First-principles data

When ZrSe₃ (001) [P2₁/m] on a TiO₂ (100) [P4₂/mnm] substrate is calculated with r2SCAN+rVV10, the work of separation is 0.239 J/m², the shortest distance across is 3.05 Å and the interface dipole is -0.308 eV.
We ran r2SCAN+rVV10 on InGaO₃ (101̄2) [P6₃/mmc] on a HgCdTe₂ (001) [P4̄m2] [zincblende (100)] substrate and found that its work of separation is 0.43 J/m², its shortest distance across is 2.55 Å and its interface dipole is 0.92 eV.
When RbHgF₃ (100) [Pm3̄m] on a Ba₂SnO₄ (001) [I4/mmm] substrate is calculated with r2SCAN+rVV10, the work of separation is 1.19 J/m², the shortest distance across is 2.17 Å and the interface dipole is 1.54 eV.
We ran r2SCAN+rVV10 on F-43m CdTe(110) on P4/nmm SnO(001) and found that its work of separation is 0.20 J/m², its shortest distance across is 3.82 Å and its interface dipole is -0.01 eV.
We ran r2SCAN+rVV10 on an Ir (001)/β-gallia-structured Al₂O₃ (100) stack (remark: this method failed a lab check: a work of adhesion's change between two substrates) and found that its work of separation is 0.820 J/m², its work of adhesion (at most twice the metal's surface energy) is 0.823 J/m² and its contact angle is 140 degrees.
We ran r2SCAN+rVV10 on P63mc BeO(10-10) on Pnma GdAlO3(110) and found that its work of separation is 1.92 J/m², its shortest distance across is 1.63 Å and its interface dipole is 1.66 eV.
When MoC (101̄0) [P6̄m2] on a ZnIn₂Te₄ (100) [I4̄] substrate is calculated with r2SCAN+rVV10 (remark: this method failed a lab check: work of separation), the work of separation is 1.07 J/m².
We ran r2SCAN+rVV10 on P-4m2 Si3Ge(112) [diamond structure (110)] on F-43m GaSb(110) and found that its work of separation is 1.50 J/m² and its shortest distance across is 2.37 Å.